magnesium aluminate spinel by MACE-MPA-0 (machine-learned potential) -> formation energy from the elements -3.13 eV atom⁻¹ [experimental value: formation enthalpy = -2306.2 kJ/mol (298 K)]
Y3Pt2Au (space group Cmmm) by r²SCAN -> formation energy from the elements -1.15 eV atom⁻¹
CuNiO2 (space group I4_122) by rev-vdW-DF2 (remark: doubtful: it includes the strain energy of another functional's geometry) -> formation energy from the elements -0.87 eV atom⁻¹
MgNi2O4 (space group I4_1/amd) by r2SCAN+U+rVV10 -> formation energy from the elements -1.55 eV atom⁻¹
Hg3Zr2Ti3Br10 (space group Cm) by rev-vdW-DF2 -> formation energy from the elements -0.99 eV atom⁻¹
Y2RuGa6 (space group P-3m1) by r²SCAN -> formation energy from the elements -0.56 eV atom⁻¹
Ba2YHfO6 (space group Fm-3m) by r²SCAN -> formation energy from the elements -3.31 eV atom⁻¹
CoPtCuAl6 (space group P4mm) by BLYP (remark: doubtful: it includes the strain energy of another functional's geometry) -> formation energy from the elements -0.45 eV atom⁻¹
BaLaPtTe3 (space group Cmcm) by r2SCAN+rVV10 -> formation energy from the elements -1.45 eV atom⁻¹
Rb2PaCl6 (space group P-3m1) by r2SCAN+rVV10 -> formation energy from the elements -2.37 eV atom⁻¹
KTe2F9 (space group P-1) by r2SCAN+rVV10 -> formation energy from the elements -2.48 eV atom⁻¹
MnCoSi (space group Pnma) by optB88-vdW (remark: doubtful: it includes the strain energy of another functional's geometry) -> formation energy from the elements -0.36 eV atom⁻¹
cadmium telluromolybdate (CdMoTeO6) (space group P-42_1m) by r2SCAN+rVV10 -> formation energy from the elements -1.68 eV atom⁻¹
BaLuCuCoO5 (space group P4mm) by DFT-LDA (remark: doubtful) -> formation energy from the elements -2.27 eV atom⁻¹
ordered Mg0.25Hg0.25Cd0.5Te (space group R3m) by r²SCAN -> formation energy from the elements -0.59 eV atom⁻¹
Sc(NH3)(NH2)F2 (space group P21/c) by r2SCAN+rVV10 -> formation energy from the elements -1.55 eV atom⁻¹